1. MoCo3Si4 (space group R3), +0.5% biaxial strain parallel to (0001): PBEsol atomic volume 12 A^3/atom
2. Mg3Zn2Ga (space group P4/mmm): r2SCAN ε2^inter(0.5 eV) 148, ε2^inter(0.75 eV) 74, ε2^inter(1 eV) 39, ε2^inter(1.25 eV) 20, ε2^inter(1.5 eV) 12, ε2^inter(2 eV) 5.8
3. Sr9Cu2Zn4O14 (space group C2/m), at 600 K: r2SCAN cubic force at classical thermal amplitudes (% of harmonic) 28, percentage of the inverse lifetime of heat-carrying phonons due to four-phonon collisions 12, coherence contribution to lattice thermal conductivity in percent 31
4. cubic copper(I) iodide (110) on a tetragonal InGaAs2 (100) [zincblende (110)] substrate: r²SCAN+rVV10 (remark: not checked against measurements) Ev(film) - Ev(substrate) 0.22 eV, Ec(film) - Ec(substrate) 1.52 eV